First-principles data

DFT-PBEsol predicts that the (102) surface of NiZnGa4 [P4/mmm] (no spin) has a specific surface energy of 0.81 J m-2.
DFT-r2SCAN gives the ScHfCo6B4(110) surface [No. 47] a specific surface energy of 2.48 J m-2.
DFT-r2SCAN predicts that the Pd4Ag3(001) surface [No. 71] has a specific surface energy of 1.39 J m-2.
DFT-r2SCAN gives the SnTe(100) surface [No. 62] a specific surface energy of 0.11 J m-2.
DFT-r2SCAN predicts that the Be7GeN6(311) surface [No. 21] has a specific surface energy of 1.40 J m-2.
r2SCAN+rVV10 predicts that the HgReCl6(10-17) surface [No. 146] (remark: may be polar) has a specific surface energy of 0.23 J m-2.
DFT-r2SCAN gives the ZrMn2Ir3(10-12) surface [No. 164] a specific surface energy of 2.20 J m-2.
DFT-r2SCAN predicts that the (110) surface of Ag7CrO12 [F-43m] (no spin) has a specific surface energy of 0.64 J m-2.
DFT-r2SCAN predicts that the RhPdAs(100) surface [No. 129] (d_slab = 7.7 Å) has a specific surface energy of 1.35 J m-2.
DFT-r2SCAN gives the (110) surface of Mn6AlSi [P4/mmm] a specific surface energy of 2.07 J m-2.
DFT-r2SCAN predicts that the (01-12) surface of Ba4HfO6 [R-3c] (ending in half a plane of Ba over O) has a specific surface energy of 0.86 J m-2.
DFT-r2SCAN gives the (133) surface of Ta2Fe7 [Fmmm] a specific surface energy of 2.69 J m-2.